DFT results

crystal	space group	functional	mean Bader basin volume (Y) [Å³]	mean Bader basin volume (Ru) [Å³]	mean Bader basin volume (Si) [Å³]
Y2RuSi2	P4/mbm	r²SCAN	15.0	24.2	20.7